DFT results

When C20H20Br4I2N4 (space group #2) is calculated with r²SCAN+rVV10, the elastic stiffness C11 is 16.5 GPa, the elastic stiffness C12 is 9.2 GPa, the elastic stiffness C13 is 8.6 GPa, the elastic stiffness C22 is 34.1 GPa, the elastic stiffness C23 is 12.9 GPa and the elastic stiffness C33 is 18.4 GPa.